First-principles data

Formula & Space group & Theory & ΔH$_{f}$ [eV atom⁻¹] \\
\hline
CaHfTiPt$_{2}$ & I$\bar{4}$m2, No. 119 & PET-OMAD-S (machine-learned potential) & -0.8 \\
ordered Sn$_{3.5}$Ge$_{2.5}$Pb & Cm, No. 8 & DFT (PBEsol) & 0.1 \\
La$_{2}$Pt$_{6}$SiSb & Pmmn, No. 59 & DFT (r2SCAN) & -1.0 \\
RuMo$_{2}$Te$_{4}$ & P1, No. 1 & r²SCAN+rVV10 & -0.3 \\
CoAu3Ta4 & P-3m1 & DFT-LDA & 0.4 \\
Zr$_{2}$CN$_{4}$ & P$\bar{3}$m1, No. 164 & hybrid DFT (HSE06) & -1.2 \\
Be$_{2}$Si$_{2}$Bi$_{3}$Sb & C2, No. 5 & DFT (r2SCAN) & 0.2 \\
Al$_{7}$BN$_{8}$ & Cm, No. 8 & hybrid DFT (HSE06) & -1.4 \\